Calculated properties

Formula, Symmetry, Functional, Remark, Result
LiFeP, P4/nmm, r2SCAN meta-GGA, -, net magnetic moment 0.00 μB per formula unit
oP10-chromium tetraboride, -, r2SCAN meta-GGA, -, total magnetic moment per formula unit 0.00 μB
Al2CoGa, Cm, r2SCAN meta-GGA, -, magnetic moment 0.00 μB per formula unit
AsPrS, Pnma, r2SCAN+rVV10, 4f moments left out, total magnetic moment per formula unit 0.00 μB
Co2F9NiRb3, R-3m, r2SCAN meta-GGA, another spin order may be lower, magnetic moment per formula unit 8.01 μB
F8Mg2SrV, Cmmm, r2SCAN+U, -, magnetic moment 3.0 μB per formula unit
NaFe2O3, C2, r2SCAN+U, -, net moment per formula unit 0.00 μB
MnNiSb, I-4m2, DFT-LDA, not the ground state, net magnetic moment 0.00 μB per formula unit
RuAg2, Fm-3m, GGA-PBEsol, another spin order may be lower, magnetic moment 1.86 μB/formula unit
CrInSe3, Cmc2_1, vdW-DF-cx, other calculations of this phase find no net moment, magnetic moment 3.0 μB/formula unit
Ca2Pd3Si5, Ibam, r2SCAN meta-GGA, -, total spin moment 0.00 μB/formula unit
CrC (chromium monocarbide), Fm-3m, r2SCAN-L, other calculations of this phase find no net moment, magnetic moment 1.81 μB per formula unit
NiAs-type CrTe, P63/mmc, GGA-PBEsol, -, total spin moment 3.38 μB/formula unit
N3Pa2Zr, P6_3/mmc, r2SCAN meta-GGA, -, total magnetic moment per formula unit 0.00 μB
Na2CdOF2, I4/mmm, r2SCAN+rVV10, -, magnetic moment 0.00 μB/formula unit
Co5Cu2Ru, P-6m2, r2SCAN meta-GGA, another spin order may be lower, total magnetic moment per formula unit 9.47 μB
AuTa11N12, R32, r2SCAN meta-GGA, -, total spin moment 0.00 μB/formula unit
chalcopyrite-type zinc tin antimonide, -, r2SCAN+rVV10, -, net moment 0.00 μB/formula unit
Al3FeNb2, P6_3/mmc, r2SCAN meta-GGA, -, magnetic moment per formula unit 0.00 μB
AlCaGaSi, P-3m1, GGA-PBEsol, -, magnetic moment 0.00 μB/formula unit
Hf3P4, P6_3mc, r2SCAN+rVV10, -, net magnetic moment 0.00 μB/formula unit
Co2Ru3, P-3m1, GGA-PBEsol, another spin order may be lower, net moment 1.99 μB/formula unit
NaFeP2O7, P21, r2SCAN meta-GGA, -, total spin moment per formula unit 0.00 μB
RhV, Cmmm, r2SCAN meta-GGA, -, total magnetic moment per formula unit 0.00 μB
BeSe (beryllium selenide), P6_3mc, HSEsol, -, magnetic moment 0.00 μB per formula unit
Co3B (tricobalt boride), Pnma, r2SCAN meta-GGA, -, net magnetic moment 4.25 μB/formula unit
O4PbRh2, Pmmn, r2SCAN meta-GGA, -, magnetic moment 0.00 μB per formula unit
BaLu2S4, Pnma, r2SCAN meta-GGA, -, net magnetic moment 0.00 μB/formula unit
Fe5Ni4, I4/mmm, r2SCAN meta-GGA, -, net magnetic moment 16.82 μB per formula unit
AsCaKO4, Cmcm, r2SCAN meta-GGA, -, net magnetic moment 0.00 μB per formula unit
Mo7B2, Pmmn, r2SCAN meta-GGA, -, net moment per formula unit 0.00 μB
MgF2, Pn-3m, r2SCAN meta-GGA, -, net magnetic moment 0.00 μB/formula unit